compound & symmetry & case & functional & remark & result \\
\hline
SbAs3Te6 & P21/m & interstitial Cu & a hydrogen-like model (on r2SCAN+rVV10's band mass) & a hydrogen-like estimate & E$_C$ − E$_D$ 0.00 eV; min(E$_T$ − E$_V$, E$_C$ − E$_T$) for the deepest defect level 0.00 eV \\
C12H11BrN2O2 & P-1 & - & r2SCAN+rVV10 shifted to the HSE06 gap & - & refractive index at 589 nm for light polarized at 21° to b 1.54; refractive index at 589 nm normal to the bc plane 1.84; principal refractive index at 589 nm (axis inclined 29° to c) 2.29 \\
Zn$_2$Y$_5$Se$_2$ & #64 & - & r2SCAN meta-GGA & - & principal EFG component V$_{zz}$ at the Zn site 2.70 ×10²¹ V/m²; Zn quadrupolar asymmetry parameter η$_Q$ 0.28; magnitude of e²qQ/h at the Zn site 7.98 MHz; maximum zinc nuclear quadrupole resonance (NQR) frequency 2.36 MHz; principal EFG component V$_{zz}$ at the Se site -2.18 ×10²¹ V/m²; Se quadrupolar asymmetry parameter η$_Q$ 0.80 \\
interface of KTa$_x$Sb$_{1-x}$O$_3$ (x = 0.5) with LaGa$_x$Sc$_{1-x}$O$_3$ (x = 0.5) on a (001) GdScO$_3$ substrate & - & - & a dielectric-dependent hybrid + SOC & - & valence band discontinuity ΔE$_v$ (positive if higher in KTa$_{0.5}$Sb$_{0.5}$O$_3$) -0.473 eV; theoretical band gap of KTa$_{0.5}$Sb$_{0.5}$O$_3$ 5.156 eV; theoretical band gap of LaGa$_{0.5}$Sc$_{0.5}$O$_3$ 6.584 eV \\
MnLa$_2$BaS$_5$ & #140 & ↑↓↑↓ spin stacking of (101) planes & vdW-DF-C09 & - & magnetization M 0.00 μB per atom \\
MnLiI$_4$ & #10 & - & DFT-LDA & - & density of electronic states g(E) within roughly 0.2 eV on either side of the Fermi level 0.337 states/eV per atom; spin polarisation in the vicinity of the Fermi level 97.45 %; maximum local spin moment 3.699 μ_B \\
TlYIn2Br6 & R3 & - & r2SCAN+rVV10 & - & bulk modulus 12 GPa \\
VRbOF$_3$ & #55 & - & r2SCAN+U & without LO-TO splitting & highest optical phonon frequency at Γ 1040 cm^-1 \\
LiU3O8 & Amm2 & at 600 K & r2SCAN+U & - & a-axis phonon thermal conductivity κ$_{ph}$ 5.0 W/mK; κ$_L$,b 2.0 W/mK; c-axis phonon thermal conductivity k$_{ph}$ 2.2 W/mK \\
Zn$_3$Au$_4$ & #229 & - & r2SCAN meta-GGA & - & Drude plasma energy ħΩ_p 8.04 eV; root-mean-square Fermi velocity 11.8 ×10⁵ m/s; ρ$_0$ × λ 9.55 ×10⁻¹⁶ Ω m² \\
AlCo$_4$Mn$_3$ & #229 & double counting: fixed, bands: pbesol, kelvin: 600 & PBEsol+DMFT at 600 K with a fixed double counting & - & smaller of the magnetic-ion shares of the valence and conduction band edge states in DMFT, taken as 0 when no gap exists or a wide band sets it 0.00 % \\
SnHgCu$_2$Se$_3$S(010) surface & #8 & - & r2SCAN meta-GGA & on (010), next to Cu & DFT-r2SCAN reaction barrier for H$_2$ dissociation starting from the free molecule and clean surface 0.839 eV; energy of the H$_2$ dissociation transition state with the r2SCAN functional 0.84 eV \\
ordered Hf$_{0.875}$Zr$_{0.125}$O$_2$ & #2 & O$_\text{i}$ defect, under the most favorable growth conditions for the defect & r2SCAN with HSE06 band edges & - & E$_{form}$ (E$_F$ at midgap) 1.79 eV \\
NaErS$_2$(0001) on Lu$_2$Si$_2$O$_7$(110) & - & - & r2SCAN+rVV10 & - & separation work 0.545 J m-2; shortest distance across the interface 2.11 Å; interface dipole potential step ΔV -2.19 eV \\
Ir$_7$Ba$_2$O$_{18}$ & #2 & - & r2SCAN meta-GGA & - & bulk-to-shear modulus ratio 2.04; compressional wave velocity 5.00 km/s; v$_t$ 2.73 km/s; Debye sound velocity v$_D$ 3.04 km/s; θ$_D$ 394 K; κ$_{ph}$,min 1.1 W/mK \\
MnTeO$_4$ & #13 & - & r2SCAN+U & - & elastic constant C$_{46}$ -3.4 GPa \\
InHgAsSe & #160 & Se$_\text{As}$ defect & HSE06 hybrid DFT & - & charge-state transition level (+/0) referenced to the VBM 0.20 eV; charge-state transition level (+/0) under the CBM 0.00 eV \\
ordered Cs$_{0.5}$Rb$_{0.5}$GeF$_3$ & #6 & - & PBE0-1/3+SOC & - & theoretical min. direct gap 6.280 eV \\
Al$_4$Ga$_4$N$_7$P & #6 & Pb$_\text{Al}$ defect (site 1 of 4), 1 of 8 replaced & r2SCAN meta-GGA & - & unit cell dimension a 5.626 Å; lattice constant b 3.285 Å; unit-cell edge length c 10.72 Å; average distance from the dopant site to its 3 nearest neighbors 2.270 Å; relative change in mean atomic volume 3.698 % \\
MnBaS$_3$ & #15 & - & r2SCAN shifted to the HSE06 gap & - & zero-frequency electronic refractive index 3.11; electronic part of the relative permittivity (ε$_{el}$) 9.68; refractive index at 589 nm 3.67; birefringence in the long-wavelength limit 0.371; Δn(589 nm) 0.878; direct absorption edge (α = 1 μm⁻¹) 0.97 eV \\
Au$_5$Y & #216 & - & HISS & - & density of electronic states g(E) within roughly 0.4 eV on either side of the Fermi level 0.432 states/eV per atom \\
Mg2Al2O5 & P-1 & - & r2SCAN meta-GGA & - & V/N 9.5 Å3/atom \\
TaCr$_3$Cu$_2$S$_8$ & #166 & - & r2SCAN meta-GGA & has imaginary modes; without LO-TO splitting & highest optical phonon frequency at Γ 412 cm^-1 \\
NiAsO$_4$ & #109 & - & r2SCAN+U & - & magnetization M 0.17 μB per atom \\